Ti₃N₂ in R3̄c, No. 167 | r2SCAN | cell volume per atom: 11.1 Å³/atom